Lu2PdNiGe2 (Pmmn) | DFT (PBE) | unit-cell volume 429.4 Å³ | number of atoms in the cell 24
B31 NiSi | AM05 | unit-cell volume 93.74 Å³ | number of atoms in the cell 8 | volume per atom 11.72 Å³